DFT results

| crystal | space group | theory | result |
|---|---|---|---|
| Ti2Ta2Mo | P-1 | r2SCAN meta-GGA | volume of the conventional unit cell (5 atoms) 85.28 Å³ |
| In5AsSb4 | Cm | SOGGA | volume of the conventional unit cell 658.1 Å³; number of formula units Z 2; volume per atom 32.91 Å³ |
| Ta2O5 (tantala) | I4/mmm | DFT (PBEsol) | volume of the conventional unit cell 261.1 Å³; number of formula units Z 2 |
| Li4ZrPbO6 | C2 | AM05 | volume of the conventional unit cell 250.2 Å³; number of formula units Z 2; volume per atom 10.42 Å³ |
| Cu4NiO5 | Pmmn | r2SCAN meta-GGA | volume of the conventional unit cell (Z = 2) 199.8 Å³ |
| Ca2YS3 | C2/m | r2SCAN meta-GGA | volume of the conventional unit cell 532.3 Å³; number of atoms in the cell 24; volume per atom 22.18 Å³ |
| NiF3 (nickel trifluoride) | R-3 | r2SCAN+U | volume of the conventional unit cell (hexagonal axes, Z = 6) 257.3 Å³; volume per atom 10.72 Å³ |
| indium(III) antimonide-I | - | r2SCAN meta-GGA | volume of the conventional unit cell (Z = 4) 282.0 Å³ |
| CsMg2Sn2As3 | Pmmm | r2SCAN meta-GGA | volume of the conventional unit cell (Z = 1) 238.5 Å³ |
| SrMgPd2 | R-3m | MACE-MPA-0 (machine-learned potential) | volume of the conventional unit cell (hexagonal axes) 284.6 Å³; number of formula units Z 3; volume per atom 23.72 Å³ |
| V2MoAu | P4/mmm | HSEsol | volume of the conventional unit cell 57.32 Å³; number of formula units Z 1 |
| MgCuAl | Imma | DFT (PBEsol) | volume of the conventional unit cell (Z = 4) 185.9 Å³; volume per atom 15.49 Å³ |